DFT results

With HSE06, we obtain for the strontium indium oxide Sr$_{4}$In$_{2}$O$_{7}$ [No. 14] a calculated electronic band gap of 3.28 eV.
With r2SCAN + SOC, we obtain for the Rh-Bi compound RhBi$_{2}$ [No. 2] (remark: The undoped crystal's own electrons and holes change the coefficient by 10 μV/K or more up to 10²¹ per cm³ at 300 K, up to 10²¹ at 600 K and up to 10²¹ at 900 K, and the second set's often at heavier doping and lower temperature too. Those values hang on the overlap, and on giving electrons and holes the same relaxation time. HSE06 gives these bands no gap) a S$_{undoped}$(300 K) with DOS scattering of -4 μV/K, a S$_{undoped}$(600 K) with DOS scattering of -6 μV/K and a S$_{undoped}$(900 K) with DOS scattering of -5 μV/K.
Calculations on the yttrium niobium nitride Y$_{4}$NbN$_{5}$ [No. 79] with r2SCAN yield a N(E$_{F}$) of 0.27 per eV per atom.
Calculations on the strontium indium ruthenium oxide Sr$_{2}$InRuO$_{6}$ [No. 14] with r2SCAN yield a cell volume per atom of 13.0 Å³/atom.
Calculations on the yttrium iridium germanide YIr$_{2}$Ge$_{2}$ [No. 129] with r2SCAN yield a cell volume per atom of 17.7 Å³/atom.
Calculations on the $\mathrm{Al_{i}}$ defect in monoclinic AlGaO$_{3}$ [No. 12] (in the growth that favours it most) with r2SCAN with HSE06 band edges (remark: further charges may be stable) yield a defect formation energy at mid-gap of 2.69 eV.
Calculations on a (010)-oriented surface of barium aluminum silicide BaAl$_{2}$Si$_{2}$ [No. 63] (top layer Ba, then 2 Al) with r2SCAN yield a surface energy γ of 0.82 J/m^2.
Calculations on a film of Xe (111) on cubic ZnS (110) with r2SCAN+rVV10 yield an interface separation energy of 0.163 J/m^2, a d$_{min}$ (film–substrate) of 3.79 angstrom and a dipole-induced potential shift at the interface of -0.245 eV.